First-principles data

Within r2SCAN meta-GGA, Fe1 Nb2 Pt1 Sn2 [I-42d, tetragonal] is found to have a bulk modulus of 171 GPa.
Holes in Cs3(NH3)4F3 [I-43d] was studied in r2SCAN+SOC (remark: The holes are so heavy that they may hop rather than move in bands, which the calculation assumes), where its Seebeck coefficient at 600 K (doping 1e+18 per cm³) equals 814 μV/K, its Seebeck coefficient at 600 K (doping 1e+19 per cm³) equals 616 μV/K, its Seebeck coefficient at 600 K (doping 1e+20 per cm³) equals 418 μV/K and its Seebeck coefficient at 600 K (doping 1e+21 per cm³) equals 219 μV/K.
Al3 Hf3 Ni1 Pt2 [P-62m, hexagonal] was studied in DFT-LDA, where its volume equals 16.0 Å³/atom.
the K2 Mn3 S4 (100) surface [P2/c, monoclinic] (terminated by a half layer of K, with 2 S beneath, from the bulk band edges) was studied in HSE06 hybrid DFT, where its surface ionization energy equals 3.06 eV.
cubic NbC (100)/orthorhombic GeS (100) was studied in r2SCAN+rVV10 with HSE06 band edges (remark: this method failed a lab check: a barrier's change between two metals on one substrate), where its electron barrier equals 0.34 eV and its hole barrier equals 1.35 eV.
Within r2SCAN meta-GGA, A-type Lu2O3 [P-3m1] is found to have an electron density of states mass of 0.44 m_e, an effective density of conduction states at 300 K of 7.3e+18 per cm³, a distance to the next conduction band of 1.26 eV, a hole mass of 1.3 m_e, a hole density of states mass of 1.3 m_e and an effective density of valence states at 300 K of 3.7e+19 per cm³.
Within r2SCAN meta-GGA, Hf1 Ir1 V1 [Imma, orthorhombic] is found to have a field gradient Vzz (Hf) of -3.49 ×10²¹ V/m², a quadrupole coupling size (Hf) of 284 MHz, a highest NQR line (Hf) of 56.6 MHz, a field gradient Vzz (V) of -2.92 ×10²¹ V/m² and a field gradient's asymmetry (V) of 0.03.
Within r2SCAN+rVV10, F8 O2 Sr1 V2 [C2/m, monoclinic] is found to have an exfoliation energy of 13.2 meV/Å², an exfoliation energy of 29 meV/atom, a layer ionisation energy of 10.17 eV, a layer electron affinity of 6.29 eV and a layer thickness between outermost nuclei of 6.29 Å.
Within HSE06 hybrid DFT, Hg1 Li1 O5 Pu1 [C2/c, monoclinic] is found to have a calculated least direct gap of 2.54 eV.
Within r2SCAN+U, the Cu2 Ni2 O6 Te1 (010) surface [C2/m, monoclinic] (on: cation) is found to have an adsorption energy of H2O on a metal or metalloid ion of -1.00 eV, an adsorption energy of NH3 on a metal or metalloid ion of -1.23 eV and an adsorption energy of H2O on a metal or metalloid ion less that of NH3 of 0.23 eV.
Within r2SCAN meta-GGA, Cs1 Gd1 O8 W2 [P-3m1, trigonal] is found to have a field gradient Vzz (Cs) of -4.26 ×10²¹ V/m², a field gradient's asymmetry (Cs) of 0.00, a quadrupole coupling size (Cs) of 0.353 MHz, a highest NQR line (Cs) of 0.076 MHz, a field gradient Vzz (Gd) of -7.28 ×10²¹ V/m² and a field gradient's asymmetry (Gd) of 0.00.
Within r2SCAN+U shifted to the HSE06 gap, K3 O8 Ti1 V2 [C2/m, monoclinic] is found to have a refractive index at 589 nm (along b) of 2.52.
Within r2SCAN+D3(BJ), O6 Sr1 V2 [C2/m, monoclinic] ((010) plane strained biaxially by +2.4%, remaining dimensions unchanged) (remark: without LO-TO splitting) is found to have a top optical phonon of 940 cm-1.
Within r2SCAN with HSE06 band edges, an Er3Si5/N-terminated diamond (111) Schottky contact (remark: this method failed its lab check; 4f levels left out) is found to have an electron barrier of 2.36 eV and a hole barrier of 2.93 eV.
Within r2SCAN meta-GGA, hcp Ag (-2% biaxial strain parallel to (11-20)) (remark: without LO-TO splitting) is found to have a top optical phonon of 174 cm-1.
Within HSE06 hybrid DFT, the Sn_In defect in In0.1429Ga0.1429Zn0.1429O0.5714 glass (remark: this method failed its lab check; a learned potential made the glass; only 3 of 6 sites gave a value; often metastable) is found to have a standard deviation over sites of the transition level above valence band (+1/0) of 0.07 eV.
Within r2SCAN+rVV10, C12H16FNO5 [P21, monoclinic] is found to have a mean Bader charge (C) of 0.35 e, a mean Bader charge (H) of 0.23 e, a mean Bader charge (O) of -1.18 e, a mean Bader charge (N) of -1.27 e and a mean Bader charge (F) of -0.70 e.
Within r2SCAN meta-GGA, La3Mg2Au3Sn [Amm2] is found to have a calculated band gap of 0.00 eV.
Al2 Hf1 Ta2 [P4/mbm, tetragonal] was studied in r2SCAN meta-GGA, where its reflectance (450 nm) equals 46 %, its reflectance (550 nm) equals 44 %, its reflectance (633 nm) equals 43 % and its reflectance (650 nm) equals 43 %.
Al9 Pd2 Sr1 [I41/amd, tetragonal] was studied in r2SCAN meta-GGA, where its bulk modulus equals 92 GPa.
RbKTlCl3 [P21/m] was studied in r2SCAN+rVV10, where its mean Bader basin volume (Rb) equals 27.9 Å³, its mean Bader basin volume (K) equals 21.6 Å³, its mean Bader basin volume (Tl) equals 33.8 Å³ and its mean Bader basin volume (Cl) equals 35.7 Å³.
Within r2SCAN+rVV10, Cl1 I7 Sc3 [Cm, monoclinic] is found to have a states at the Fermi level of 0.38 per eV per atom.
Within r2SCAN+rVV10, body-centered cubic V (110) on top of half-Heusler LiAlGe (110) is found to have a shortest distance across of 2.55 Å and an interface dipole of 1.35 eV.
Cr1 La1 Mg2 N4 [Pmn21, orthorhombic] was studied in r2SCAN+SOC, where its orbital moments (spins along a, Cr) equals -0.005 μB and its orbital moments (spins along c, Cr) equals -0.013 μB.
Within r2SCAN meta-GGA, corundum-type In2O3 (at a temperature of 300 K) is found to have a lattice thermal conductivity within one 100 nm grain (a) of 8.1 W/(m K), a lattice thermal conductivity within one 100 nm grain (b) of 8.1 W/(m K) and a lattice thermal conductivity within one 100 nm grain (c) of 7.3 W/(m K).
Within r2SCAN and r2SCAN+rVV10, Al1 Cu1 Te4 Zn2 [I-42m, tetragonal] is found to have a highest polar longitudinal frequency of 320 cm-1.
NbPdCu4 [F-43m] was studied in r2SCAN meta-GGA, where its reflectance (450 nm) equals 54 %, its reflectance (550 nm) equals 55 %, its reflectance (633 nm) equals 51 % and its reflectance (650 nm) equals 52 %.
As1 Bi1 Mn2 O6 [Pnma, orthorhombic] was studied in r2SCAN+U, where its volume equals 14.0 Å³/atom.
YCrO4 [I41/amd] was studied in revPBE, where its spin moment of Cr equals 0.76 μB.
Ba3V4O13 [C2/c] was studied in HSE06 hybrid DFT, where its calculated widest gap near the Fermi level equals 4.680 eV and its calculated gap between filled and empty levels equals 4.680 eV.
Within r2SCAN meta-GGA, As2 Ca1 Cr1 [R-3m, rhombohedral] is found to have a states at the Fermi level per eV per atom of its element (Ca 3d) of 0.16, a states at the Fermi level per eV per atom of its element (Cr 3d) of 0.40, a states at the Fermi level per eV per atom of its element (As 4s) of 0.006 and a states at the Fermi level per eV per atom of its element (As 4p) of 0.47.
Within HSE06+SOC, S2 W1 [P-6m2, hexagonal] is found to have a undoped conductivity over relaxation time (900 K) of 0.00044 ×10¹⁸ per Ω m s.